{"compound": "Sr6Al7O16F", "space_group": "I-42d, #122", "system": "O antisite on the F site", "method": "HSE06 hybrid DFT", "remark": "further charges may be stable", "trap level E_t − E_v (1−/0) [eV]": 3.27, "trap depth E_c − E_t (1−/0) [eV]": 1.99}
{"compound": "beta-zirconium nitride bromide", "system": "vanadium atom occupying a Zr lattice site", "method": "DD-RSH-CAM", "trap level E_t − E_v (1−/0) [eV]": 1.31, "trap depth E_c − E_t (1−/0) [eV]": 1.59}
{"compound": "ceria (cerium dioxide)", "space_group": "Fm-3m, #225", "system": "Zn interstitial defect", "method": "DD-RSH-CAM", "remark": "further charges may be stable", "trap level E_t − E_v (1+/2+) [eV]": 3.12, "trap depth E_c − E_t (1+/2+) [eV]": 1.82}
{"compound": "α-La2WO6", "system": "Cl atom occupying an O lattice site, on the 2a site, fractional coordinates 0, 0.45, 0.54", "method": "HSE06 hybrid DFT", "remark": "further charges may be stable", "trap level E_t − E_v (0/1+) [eV]": 3.48, "trap depth E_c − E_t (0/1+) [eV]": 0.86}
{"compound": "mercury cadmium oxide HgCdO2", "space_group": "C2/m, #12", "system": "La atom occupying a Hg lattice site", "method": "HSE06 hybrid DFT", "remark": "The perfect crystal gains by a distortion that a defect or a carrier set off in the larger supercell, so it is probably unstable at 0 K, and these numbers are for the undistorted form", "trap level E_t − E_v (0/1+) [eV]": 1.91, "trap depth E_c − E_t (0/1+) [eV]": 0.07}
{"compound": "delafossite copper scandium oxide", "space_group": "R-3m, #166", "system": "Mg atom occupying a Cu lattice site", "method": "r2SCAN with HSE06 band edges", "trap level E_t − E_v (0/1+) [eV]": 2.58, "trap depth E_c − E_t (0/1+) [eV]": 1.02, "trap level E_t − E_v (1−/0) [eV]": 2.82, "trap depth E_c − E_t (1−/0) [eV]": 0.78}
{"compound": "AgHg2BS4", "space_group": "Pmn2_1, #31", "system": "Be atom occupying a B lattice site", "method": "HSE06 hybrid DFT", "trap level E_t − E_v (1−/1+) [eV]": 0.44, "trap depth E_c − E_t (1−/1+) [eV]": 1.20}
{"compound": "barium calcium aluminum phosphide Ba2CaAl2P4", "space_group": "C2/m, #12", "system": "La atom occupying a Ba lattice site", "method": "r2SCAN+rVV10 with HSE06 band edges", "trap level E_t − E_v (0/1+) [eV]": 1.00, "trap depth E_c − E_t (0/1+) [eV]": 0.02}
{"compound": "Ga4As3P", "space_group": "P-43m", "system": "As vacancy", "method": "HSE06 hybrid DFT", "trap level E_t − E_v (1+/3+) [eV]": 0.13, "trap depth E_c − E_t (1+/3+) [eV]": 1.54, "trap level E_t − E_v (1−/1+) [eV]": 0.80, "trap depth E_c − E_t (1−/1+) [eV]": 0.88}
{"compound": "HgGa4P4Se", "space_group": "R3m, #160", "system": "Ni atom occupying a Ga lattice site, on the 3a site, fractional coordinates 0, 0, 0.59", "method": "r2SCAN with HSE06 band edges", "trap level E_t − E_v (1−/0) [eV]": 0.26, "trap depth E_c − E_t (1−/0) [eV]": 1.38, "trap level E_t − E_v (2−/1−) [eV]": 1.07, "trap depth E_c − E_t (2−/1−) [eV]": 0.56}
{"compound": "silver molybdenum oxide Ag6Mo10O33", "space_group": "P-1, #2", "system": "F atom occupying an O lattice site, Wyck. 2i, x/a = 0.11, y/b = 0.67, z/c = 0.02", "method": "r2SCAN with HSE06 band edges", "remark": "further charges may be stable", "trap level E_t − E_v (0/1+) [eV]": 2.46, "trap depth E_c − E_t (0/1+) [eV]": 0.66}
{"compound": "AgCuZnSnTe4", "space_group": "I-4, #82", "system": "Cu antisite on the Zn site", "method": "HSE06 hybrid DFT", "trap level E_t − E_v (1−/0) [eV]": 0.06, "trap depth E_c − E_t (1−/0) [eV]": 0.38}
{"compound": "rubidium yttrium scandium telluride Rb2YScTe4", "space_group": "P2/m, #10", "system": "Te vacancy defect, crystallographic site 2n, (x, y, z) = (0.28, 0.5, 0.31)", "method": "r2SCAN+rVV10 with HSE06 band edges", "remark": "further charges may be stable", "trap level E_t − E_v (1+/2+) [eV]": 0.99, "trap depth E_c − E_t (1+/2+) [eV]": 0.77}
{"compound": "gallium arsenide", "system": "Zn-vacancy pair (Zn_Ga–Vac_Ga)", "method": "r2SCAN meta-GGA", "remark": "the host may rearrange around Zn_Ga–v_Ga(-1); Zn_Ga–v_Ga can rearrange into a lower defect", "trap level E_t − E_v (2−/1−) [eV]": 0.27}
{"compound": "zinc platinum fluoride ZnPtF6", "space_group": "R-3, #148", "system": "F vacancy defect", "method": "DD-RSH-CAM", "trap level E_t − E_v (0/1+) [eV]": 2.91, "trap depth E_c − E_t (0/1+) [eV]": 4.58, "trap level E_t − E_v (1−/0) [eV]": 6.00, "trap depth E_c − E_t (1−/0) [eV]": 1.49}
{"compound": "strontium aluminum phosphide Sr3AlP3", "space_group": "Cmce, #64", "system": "P vacancy defect, 16g site at (0.16, 0.2, 0.62)", "method": "r2SCAN+rVV10 with HSE06 band edges", "remark": "further charges may be stable", "trap level E_t − E_v (2+/3+) [eV]": 0.17, "trap depth E_c − E_t (2+/3+) [eV]": 1.63, "trap level E_t − E_v (1+/2+) [eV]": 0.73, "trap depth E_c − E_t (1+/2+) [eV]": 1.07}